Computed values

C26H48Cl2P2Pd (P1) / r2SCAN+rVV10 / density of states effective mass for electrons 6.3 m0 / N$_c$ at 300 K 3.9e+20 cm^-3 / energy distance from the lowest conduction band to the next 1.30 eV / m$_h$* 16 m0 / hole DOS mass m$_{dh}$ 10 m0 / hole effective density of states (Nv) at 300 K 7.9e+20 cm^-3
Al$_3$B$_2$As$_5$ (R3m, #160), neutral V$_\text{B}$ (site 1 of 2), calculated in a cell of 70 atoms / r2SCAN (remark: doubtful: the cells may differ in a second way, such as a distortion that only some of them made, so their differences needn't come from the stated change) / mean radial shift ⟨Δr⟩ of the defect's first neighbours (negative if inward) 0.080 angstrom / max. displacement of host atoms 0.555 angstrom
LaTi$_2$Ir$_3$ (P4/mmm, #123) / SevenNet-l3i5 (machine-learned potential) / minimum optical phonon frequency ω$_{min}$ at the Γ point (imaginary modes negative) 35.97 cm-1
LaScGe (I4/mmm), neutral Sc vacancy, Sc-rich / r2SCAN / formation energy before relaxation 2.20 eV / change in net magnetisation -3.1 μB
SrMg$_2$RhZn (P4/mmm, #123) / r2SCAN / strontium 4d density of states at the Fermi energy per eV per strontium atom 0.86 / rhodium 4d density of states at the Fermi energy per eV per rhodium atom 0.19 / zinc 3d density of states at the Fermi energy per eV per zinc atom 0.007
Lu2S3 (Fddd), on the lattice of Y2S3 / PBEsol / minimum optical phonon frequency ω$_{min}$ at the Γ point (imaginary modes negative) 41.17 cm-1 / mean electronic dielectric constant ε$_∞$ 6.194 / long-wavelength index of refraction (isotropic average) 2.489
Ag2Ga2Se3S (C2) / r2SCAN / powder d$_{eff}$ 28.7 pm/V / max. d$_{SHG}$ (all polarizations parallel) 43.1 pm/V / Miller coefficient 0.114 pm/V
HfO2 (Pca21), Sc on Hf's site next to Si on Hf's site / HSE06 / magnetic moment (q = 0) 1 μB / magnetic moment (q = -1) 0 μB / magnetic moment (q = -2) 1 μB / magnetic moment (q = -3) 0 μB
KCrOsO$_6$ (P312, #149) / r2SCAN shifted to the HSE06 gap / ordinary-ray index of refraction at a wavelength of 589 nm 3.42 / RI at 589 nm (along c) 2.25
delafossite AgAlO$_2$ (R$\bar{3}$m, #166), N$_\text{O}$ / r2SCAN with HSE06 band edges / 0–0 transition energy for electron capture starting from charge state 0 1.62 eV / d$_{FC}$ (electron capture, initial charge state 0) 0.18 eV / vertical emission energy for radiative electron capture by the 0 state 1.44 eV / PL band width W(300 K) for electron capture by the 0 state 0.23 eV
UCuGa (P6$_3$/mmc, #194) / r2SCAN / maximum integrated spin magnetization within an atomic sphere 2.32 μB / energy of the lowest competing magnetic order relative to the lowest altermagnetic order -397 meV per magnetic atom
Zr6FeSi2 (P-62m) / r2SCAN+SOC / magnetic polarization J (spin only) 0.17 T
K3P (P63/mmc) / r2SCAN+SOC / spin splitting ΔE$_{VB}$ 0.00 meV / coefficient α of the SOC-induced valence-band spin splitting 0.00 eV Å / spin splitting of the conduction band 0.00 meV / conduction-band spin-splitting constant α 0.00 eV Å
La$_3$Pd$_4$Zn$_4$ (Immm, #71) / r2SCAN / ε″ (interband, 0.5 eV) 84 / ε″ (interband, 0.75 eV) 63 / ε″ (interband, 1 eV) 46 / ε″ (interband, 1.25 eV) 27 / ε″ (interband, 1.5 eV) 22 / ε″ (interband, 2 eV) 14
WO3 (P-421m), Ta on W's site / r2SCAN with HSE06 band edges (remark: The perfect crystal gains by a distortion that a defect or a carrier set off in another calculation, so it is probably unstable at 0 K, and these numbers are for the undistorted form) / number of unpaired spins in charge state +2 1 / number of unpaired spins in charge state +1 0.00 / number of unpaired spins in charge state -1 0.00
BaSr11Al4O16F4 (P422), at 300 K / r2SCAN / median MFP of heat-carrying phonons 3.3 nm / median group velocity v$_g$ of the heat carriers 2.6 km/s / median τ of heat-carrying phonons 1.6 ps